Calculated properties

When SrMg2(AsO4)2 (P-1) is calculated with DFT (r2SCAN), the inverse volume compressibility is 56.5 GPa. When AsSeI (P2_1/c) is calculated with r²SCAN+rVV10, the inverse volume compressibility is 13.6 GPa.